FeRhTeO₆ in P4₂nm by r²SCAN+U => shear modulus 93.7 GPa, Young's modulus 246 GPa, Poisson ratio 0.31, density 6.49 g/cm³, hydrostatic bulk modulus 215 GPa, universal anisotropy index 2.3
LaY₂AlN in P4/mmm by r2SCAN => shear modulus 58.6 GPa, Young's modulus 142 GPa, Poisson ratio 0.22, density 5.08 g/cm³, hydrostatic bulk modulus 83.5 GPa, universal anisotropy index 0.15
Cd₃TeS₂ in Fdd2 by r²SCAN+rVV10 => shear modulus 15.2 GPa, Young's modulus 41.8 GPa, Poisson ratio 0.37, density 5.25 g/cm³, hydrostatic bulk modulus 54.6 GPa, universal anisotropy index 1.3
Ba₂SbTe₅ in I4mm by r²SCAN+rVV10 => shear modulus 16.7 GPa, Young's modulus 43.7 GPa, Poisson ratio 0.31, density 5.71 g/cm³, hydrostatic bulk modulus 35.9 GPa, universal anisotropy index 0.84
HfTiB₄ in P6/mmm by r2SCAN => shear modulus 259 GPa, Young's modulus 582 GPa, Poisson ratio 0.12, density 8.11 g/cm³, hydrostatic bulk modulus 256 GPa, universal anisotropy index 0.15
Hf₆ZnGa in P4/mmm by r2SCAN => shear modulus 61.5 GPa, Young's modulus 156 GPa, Poisson ratio 0.27, density 12.7 g/cm³, hydrostatic bulk modulus 112 GPa, universal anisotropy index 0.21
Co₂PdAl₃ in P4/mmm by r2SCAN => shear modulus 98.3 GPa, Young's modulus 248 GPa, Poisson ratio 0.26, density 6.81 g/cm³, hydrostatic bulk modulus 174 GPa, universal anisotropy index 0.50
Ca₃Pd₆Sn₂ in Im3̄m by r2SCAN => shear modulus 32.0 GPa, Young's modulus 82.6 GPa, Poisson ratio 0.29, density 7.15 g/cm³, hydrostatic bulk modulus 66.0 GPa, universal anisotropy index 0.92
La₃Ag₄Sn₄ in Immm, treated as non-magnetic by r2SCAN => shear modulus 41.8 GPa, Young's modulus 105 GPa
Ti₂Ni₂RhIrGa₂ in P4̄m2 by r2SCAN => shear modulus 59.8 GPa, Young's modulus 163 GPa, Poisson ratio 0.37, density 9.97 g/cm³, hydrostatic bulk modulus 203 GPa, universal anisotropy index 3.7
Mg3TiO2(BO3)2 in Pmc21 by r2SCAN => shear modulus 72.6 GPa, Young's modulus 187 GPa, Poisson ratio 0.29, density 3.33 g/cm³, hydrostatic bulk modulus 147 GPa, universal anisotropy index 0.68; vs experiment: Mg3TiO2(BO3)2 (warwickite, Pnma): density = 3.35 g/cm³
Hg₆Cd in R3̄ by r2SCAN => shear modulus 5 GPa, Young's modulus 14 GPa
CaNb₂O₃(PO₄)₂ in C2/c by r2SCAN => shear modulus 52.7 GPa, Young's modulus 133 GPa, Poisson ratio 0.26, density 3.65 g/cm³, hydrostatic bulk modulus 89.1 GPa, universal anisotropy index 0.73
LiMnVF₇ in Cc by r²SCAN+U => shear modulus 19 GPa, Young's modulus 49 GPa
Zr₅Se₄ in I4/m by r2SCAN => shear modulus 34 GPa, Young's modulus 91 GPa
SrAuSbTe₃ in P2₁/m by r²SCAN+rVV10 => shear modulus 17.5 GPa, Young's modulus 45.4 GPa, Poisson ratio 0.30, density 7.03 g/cm³, hydrostatic bulk modulus 36.4 GPa, universal anisotropy index 1.5
Cd₂SnGeAs₄ in I4̄ by r²SCAN+rVV10 => shear modulus 28 GPa, Young's modulus 72 GPa
Sc₅Co₄Pt in P4/mmm by r2SCAN => shear modulus 64.2 GPa, Young's modulus 161 GPa, Poisson ratio 0.25, density 6.81 g/cm³, hydrostatic bulk modulus 108 GPa, universal anisotropy index 0.01
Co₂NiPt₃ in Cmmm by r2SCAN => shear modulus 104 GPa, Young's modulus 272 GPa, Poisson ratio 0.30, density 15.9 g/cm³, hydrostatic bulk modulus 227 GPa, universal anisotropy index 0.70
Sr₂ZnSn₃ in P6₃/mmc by r2SCAN => shear modulus 28 GPa, Young's modulus 68 GPa
Gd₇InNb₈O₃₂ in C2 by r2SCAN => shear modulus 57 GPa, Young's modulus 151 GPa
SrIrIn₆ in Pmma by r2SCAN => shear modulus 29.6 GPa, Young's modulus 76.6 GPa, Poisson ratio 0.29, density 8.10 g/cm³, hydrostatic bulk modulus 61.4 GPa, universal anisotropy index 0.13
Hf₃C₂N in C2/m by r2SCAN => shear modulus 205 GPa, Young's modulus 487 GPa
TiSnO₄ in Pmma by r²SCAN+U => shear modulus 54.2 GPa, Young's modulus 148 GPa